trirutile-type NiTa2O6 | MACE-MPA-0 (machine-learned potential) | unit cell volume (18 atoms) 210.5 Å³ | volume per atom 11.70 Å³
trigonal copper gallium sulfide (CuGaS2) (P3m1, trigonal) | DFT-PBEsol | unit cell volume 75.11 Å³ | number of atoms in the cell 4
aluminum antimonide (AlSb) | SCAN | unit cell volume 232.9 Å³ | number of atoms in the cell 8
EuPo (Fm-3m) | DFT-HSE06 | unit cell volume (Z = 4) 308.2 Å³
Sr2RuTiO6 (P4/mmm) | MACE-MPA-0 (machine-learned potential) | unit cell volume 124.5 Å³ | number of formula units Z 1 | volume per atom 12.45 Å³
Ta2Cr3C2N3 (P3m1) | SCAN+rVV10 | unit cell volume 92.51 Å³ | number of atoms in the cell 10 | volume per atom 9.251 Å³
tetragonal cobalt platinum silicide (CoPtSi4) (P4/mmm, tetragonal) | DFT-PBEsol | unit cell volume 84.99 Å³ | number of formula units Z 1
tetragonal EuGa2Al2 intermetallic (I4/mmm, tetragonal) | PET-OMat-S (machine-learned potential) | unit cell volume 204.5 Å³ | number of formula units Z 2 | volume per atom 20.45 Å³
YSc2N3 (P-3m1) | DFT-r2SCAN | unit cell volume (Z = 1) 74.71 Å³ | volume per atom 12.45 Å³
orthorhombic zirconium germanide (ZrGe2) (Cmcm, orthorhombic) | DFT-r2SCAN | unit cell volume (Z = 4) 219.1 Å³ | volume per atom 18.26 Å³
rhombohedral gold antimonide (Au5Sb) (R32, rhombohedral) | DFT-PBE | unit cell volume (hexagonal axes) 341.5 Å³ | number of formula units Z 3
tetragonal tantalum manganese iron antimonide (Ta5MnFe6Sb6) (P-4m2, tetragonal) | DFT-r2SCAN | unit cell volume (18 atoms) 310.7 Å³ | volume per atom 17.26 Å³
W2TiB2 (P4/mbm) | MS1 | unit cell volume 112.2 Å³ | number of formula units Z 2
orthorhombic As3 Ba1 La3 S1 (Pmmn, orthorhombic) | DFT-r2SCAN | unit cell volume 2446 Å³ | number of atoms in the cell 80 | volume per atom 30.57 Å³
tetragonal As1 Ge5 Te4 (I4/mmm, tetragonal) | r²SCAN+rVV10 | unit cell volume (Z = 2) 495.2 Å³
monoclinic aluminum chloride (AlCl3) (C2/m, monoclinic) | HSE06+D3 | unit cell volume (Z = 4) 347.2 Å³ | volume per atom 21.70 Å³
Ca3HfV12O32 (C2/m) | r²SCAN+U | unit cell volume 1260 Å³ | number of atoms in the cell 96
cubic Nb3W intermetallic (Pm-3n, cubic) | PET-OMat-S (machine-learned potential) | unit cell volume 144.5 Å³ | number of formula units Z 2 | volume per atom 18.07 Å³
orthorhombic BaAl intermetallic (Cmcm, orthorhombic) | DFT-r2SCAN | unit cell volume 305.3 Å³ | number of formula units Z 4
rhombohedral calcium mercury bromide (CaHgBr2) (R-3m, rhombohedral) | PET-OMat-S (machine-learned potential) (remark: doubtful: it relaxed to a cell whose proportions differ from the given one's by over 8%) | unit cell volume (hexagonal axes) 499.0 Å³ | number of formula units Z 3
monoclinic Cd5 Hg1 S3 Te3 (Cm, monoclinic) | DFT-PBEsol | unit cell volume 696.8 Å³ | number of formula units Z 2
monoclinic silver aluminum titanium oxide (AgAlTi2O6) (Pm, monoclinic) | DFT-r2SCAN | unit cell volume 876.8 Å³ | number of atoms in the cell 80
tetragonal strontium calcium telluride (SrCaTe2) (P4/mmm, tetragonal) | BLYP | unit cell volume 148.1 Å³ | number of formula units Z 1
Ir | PET-OMAD-S (machine-learned potential) | unit cell volume 56.14 Å³ | number of atoms in the cell 4